First-principles data

PBEsol run on ordered InP₀.₄Sb₀.₆ (space group I4̄m2) finished: cell volume = 613.8 Å³, number of atoms in the cell = 20
r2SCAN run on Pu2C3-type Y₂C₃ finished: unit cell volume = 560.0 Å³, number of atoms in the cell = 40
r2SCAN run on Sn₂ZnN (space group C2/m) finished: cell volume (Z = 2) = 142.8 Å³
r²SCAN+U run on Li₂CrVO₄ (space group P2/m) finished: unit cell volume = 70.72 Å³, number of atoms in the cell = 8, volume per atom = 8.840 Å³
r²SCAN+rVV10 run on CsOsTeO₆ (space group P4₁22) finished: cell volume = 527.4 Å³, number of atoms in the cell = 36
r2SCAN run on Ti3TaO (space group Pm-3m) finished: cell volume (Z = 1) = 71.97 Å³, volume per atom = 14.39 Å³
PET-OMAD-S (machine-learned potential) run on HfSn₂PtS₈ (space group C2/m) finished: conventional cell volume (Z = 2) = 527.9 Å³
PBEsol run on Ba2Cu3AgO4 (space group C2/m) finished: conventional cell volume = 332.4 Å³, number of formula units Z = 2
r2SCAN run on ordered Mg₀.₂Zn₀.₈S (space group Cmc2₁) finished: unit cell volume (40 atoms) = 807.6 Å³, volume per atom = 20.19 Å³
r2SCAN run on CeY11Co35GaB24 (space group Amm2) finished: volume of the conventional unit cell = 1562 Å³, number of formula units Z = 2
r²SCAN+U run on CrO₂ (space group Cmcm) finished: conventional cell volume = 267.4 Å³, number of formula units Z = 8
PBEsol run on LaCuSi₃ (space group Fmm2) finished: conventional cell volume = 345.5 Å³, number of atoms in the cell = 20, volume per atom = 17.28 Å³
PET-OMAD-S (machine-learned potential) run on HfNb2Si3 (space group Cmmm) finished: volume of the conventional unit cell = 192.4 Å³, number of formula units Z = 2
PET-OMAD-S (machine-learned potential) run on Zr₂InSn (space group P4/mmm) finished: conventional cell volume (4 atoms) = 84.90 Å³, volume per atom = 21.22 Å³
r2SCAN run on InTi₄N₃ (space group R3̄m) finished: unit cell volume (hexagonal axes) = 284.2 Å³, number of atoms in the cell = 24
r2SCAN run on LiYTe₂ (space group R3̄m) finished: volume of the conventional unit cell (hexagonal axes, 12 atoms) = 347.8 Å³